First-principles data

stannite-type CuGaS4Zn2 by Boltzmann equation in the hybrid HSE06 → off-diagonal share of the lattice thermal conductivity at room temperature in an HSE06 BTE calculation 1.34 %, lattice thermal conductivity anisotropy ratio κ_max/κ_min at room temperature (BTE, HSE06) 1.08, lowest directional lattice thermal conductivity at room temperature from the Boltzmann transport equation with HSE06 14.37 W/m·K, HSE06-BTE average phonon linewidth normalized by frequency at room temperature 2.61 %, direction-averaged lattice thermal conductivity κ_lat at room temperature from the HSE06 phonon BTE 14.75 W/m·K, directionally averaged HSE06 κL at room temperature with 20 nm grains 2.28 W/m·K
triclinic NiO6V2 by Boltzmann equation in the hybrid HSE06 → off-diagonal share of the lattice thermal conductivity at room temperature in an HSE06 BTE calculation 12.77 %, HSE06-BTE average phonon linewidth normalized by frequency at room temperature 2.04 %